Computed values

MnTcO3 (space group R3c), transition: Néel by HSE06 fit to orders → mean-field Néel temperature T_N from HSE06 energy mapping 499 K, Curie-Weiss temperature from HSE06 energy mapping -596 K, spin-wave bandwidth (HSE06, total-energy mapping) 103 meV, spin-wave speed c from a spin model fitted to HSE06 energies of magnetic orderings 10.4 km/s